{"formula": "AlN(0001) covered by MoSi2", "xc": "r2SCAN", "interfacial energy γ [J m⁻²]": 2.80}
{"formula": "a-S48As40Se12", "xc": "r2SCAN with HSE06's shift", "remark": "a learned potential made the glass", "n(1550 nm)": 2.507}
{"formula": "CaMgGe", "sg": "Pnma, #62", "xc": "r2SCAN", "4s orbital population per Ge atom (occupied states)": 1.7, "centre of gravity of the occupied Ge 4s states with respect to the top of the valence band [eV]": -8.44, "4p orbital population per Ge atom (occupied states)": 4.5, "centre of gravity of the occupied Ge 4p states with respect to the top of the valence band [eV]": -2.10}
{"formula": "Zr2NiGa3", "sg": "R-3m", "xc": "r2SCAN", "E_f [eV atom⁻¹]": -0.61}
{"formula": "Bi2(SeO3)2(SeO4)", "sg": "C2/c", "case": "(31-1) surface", "xc": "r2SCAN+rVV10", "remark": "perhaps lowered by a distortion", "surface energy σ [J m⁻²]": 0.44}
{"formula": "Ba3LaTe4", "sg": "Cmmm, #65", "xc": "r2SCAN+rVV10", "closest La–Te contact distance [Å]": 3.30, "closest Ba–Te contact distance [Å]": 3.43}
{"formula": "BaEr2Se4", "sg": "Pnma, #62", "measured": "density = 6.58 g/cm³ (CaFe2O4 type, X-ray)", "xc": "r2SCAN+rVV10", "remark": "4f levels left out", "E_hull [meV per atom]": 0.0, "mass per unit volume [g/cc]": 6.68}
{"formula": "ordered Hf0.5Zr0.5O2", "sg": "I41md, #109", "xc": "r2SCAN", "remark": "signs depend on the cell's orientation", "electrooptic constant r13 [pm/V]": 0.03, "electrooptic constant r51 [pm/V]": 0.01, "electrooptic constant r33 [pm/V]": -0.01}